First-principles data

r2SCAN meta-GGA predicts that the (10-12) surface of Y3CuGeS7 [P63] has a γ_surf of 0.75 J/m^2.
r²SCAN+rVV10 predicts that the BaB2S4(0001) surface [#167] (outermost layer Ba, subsurface 3 S) has a γ_surf of 0.30 J/m^2.
r2SCAN meta-GGA gives the Pr3SrTe4(310) surface [#221] a γ_surf of 0.54 J/m^2.
r2SCAN meta-GGA predicts that the (11-20) surface of ternary skutterudite Rh2Ge3Se3 [R-3] (ending in half a plane of Rh4Ge2Se2 over Ge2Se2) has a γ_surf of 1.21 J/m^2.